Calculated properties

crystal	theory	interfacial energy σ [J/m²]
TiSi/Si (110) interface, with S segregation	DFT (r2SCAN)	1.15
Sn on β-Ga2O3(001)	DFT (r2SCAN)	0.96
HfSi2/c-BN (110) interface	DFT (r2SCAN)	2.69
NbSn2 on Si(110)	DFT (r2SCAN)	0.91